First-principles data

rhombohedral Cu<sub>3</sub>K<sub>2</sub>CsAs<sub>2</sub> (R-3m, No. 166)
functional: r2SCAN+rVV10
in-plane (ab) hole effective mass: 0.78 m0
m*<sub>h</sub>,∥c: 1.7 m0

trigonal RhSi<sub>2</sub>O<sub>13</sub>P<sub>3</sub> (P321, No. 150), at 600 K
functional: r2SCAN meta-GGA
median group velocity v<sub>g</sub> of the heat carriers: 3.0 km s⁻¹

tetragonal YLF, at 600 K
functional: r2SCAN meta-GGA
force from third-order IFCs as % of that from second-order IFCs at classical thermal displacements: 27
percent 4-phonon contribution to τ⁻¹ of heat-carrying phonons: 14
percentage contribution of tunneling to thermal conductivity: 23

tetragonal IrMo (P4/mmm, No. 123), on the lattice of VIr
functional: r2SCAN meta-GGA
density of states N(E) averaged over approximately E<sub>F</sub> ± 0.2 eV: 0.409 states/eV per atom
average Fermi velocity: 8.451 10⁵ m/s

cubic HgPd (P2<sub>1</sub>3, No. 198), (001) face, 7.8 Å film
functional: DFT (PBEsol)
density of states N(E) averaged over approximately E<sub>F</sub> ± 0.2 eV: 0.386 states/eV per atom

monoclinic Ba<sub>2</sub>YB<sub>2</sub>O<sub>6</sub>Cl (P2<sub>1</sub>/m, No. 11), at 300 K
functional: r2SCAN meta-GGA
median heat-carrier MFP: 13 nm
median group velocity v<sub>g</sub> of the heat carriers: 2.2 km s⁻¹
median relaxation time of heat-carrying phonons: 5.2 ps

monoclinic Bi<sub>2</sub>SrF<sub>8</sub> (C2/m, No. 12)
functional: HSE06 hybrid DFT
theoretical minimum direct energy gap: 5.95 eV
theoretical E<sub>g</sub>^SOC: 5.12 eV
theoretical E<sub>g</sub>^dir (with SOC): 5.13 eV

tetragonal Pt<sub>3</sub>W (P4/mmm, No. 123)
functional: optB88-vdW
atomic volume: 15.7 Å³/atom

tetragonal Ag<sub>3</sub>Cu (P4/nmm, No. 129)
functional: r2SCAN meta-GGA
G-modulus: 30.6 GPa
tensile modulus: 84.2 GPa
Poisson's ratio: 0.38
ρ<sub>calc</sub>: 10.2 g/cm³
incompressibility K: 113 GPa
elastic anisotropy (universal index): 1.7

RhSn8Ge15O48 (P1), (11-1) surface
functional: r2SCAN meta-GGA
surface energy σ: 0.91 J/m2

HfSn2 (Cmcm), -2.25% biaxial strain in the (001) plane
functional: AM05
atomic volume: 21.6 Å³/atom

tetragonal Ir<sub>5</sub>Zr<sub>4</sub>Y (P4/mmm, No. 123)
functional: r2SCAN meta-GGA
optical absorption per unit volume of a small spherical particle in water between 400 and 700 nm: 16 μm²/μm³
optical absorption per unit volume of a small spherical particle in water between 700 and 1350 nm: 6.0 μm²/μm³

rhombohedral ordered Sn<sub>0.2</sub>Ge<sub>0.2</sub>Si<sub>0.6</sub> (R3m, No. 160)
functional: HSE06 hybrid DFT
theoretical direct gap E<sub>g</sub>,dir: 0.354 eV

monoclinic RbVO<sub>2</sub>(SO<sub>4</sub>)·3H<sub>2</sub>O (P2<sub>1</sub>, No. 4), p-type conduction
functional: r2SCAN + spin-orbit coupling
remark: The holes are so heavy that they may hop rather than move in bands, which the calculation assumes
600 K Seebeck coefficient when doped to 1e+18 carriers per cubic centimeter: 855 μV K⁻¹
600 K Seebeck coefficient when doped to 1e+19 carriers per cubic centimeter: 657 μV K⁻¹
600 K Seebeck coefficient when doped to 1e+20 carriers per cubic centimeter: 458 μV K⁻¹
600 K Seebeck coefficient when doped to 1e+21 carriers per cubic centimeter: 260 μV K⁻¹

ZrSn(BO3)2 (R-3)
functional: r2SCAN shifted to the HSE06 gap
direct absorption edge (α = 1 μm⁻¹): 4.64 eV
theoretical onset energy in excess of the band gap E<sub>g</sub>: 0.05 eV
direct absorption edge (α = 10 μm⁻¹): 4.70 eV
α at 589 nm (direct transitions only): 0.00 per μm
limiting efficiency of a 0.5-micrometre-thick solar cell based on the direct absorption spectrum: 0.0 %

cubic InB<sub>3</sub>N<sub>4</sub> (P-43m, No. 215)
functional: PET-OMAD-S (machine-learned potential)
atomic volume: 8.0 Å³/atom